First-principles data

glassy Ge₂₃In₉Sb₅Se₆₃ / r2SCAN with HSE06's shift (remark: a learned potential made the glass) / refractive index at 1550 nm 2.682
glassy Sb₃₃Ge₁₀Se₅₇ / r2SCAN with HSE06's shift (remark: a learned potential made the glass) / refractive index at 1550 nm 3.231
glassy Sb₃₁Ge₅Te₄₁S₂₃ / r2SCAN with HSE06's shift (remark: a learned potential made the glass) / refractive index at 1550 nm 4.122